Simulation summary

DFT (r2SCAN) gives W1 Zr5 in Cm a reflectance (450 nm) of 51 %, a reflectance (550 nm) of 54 %, a reflectance (633 nm) of 56 % and a reflectance (650 nm) of 57 %.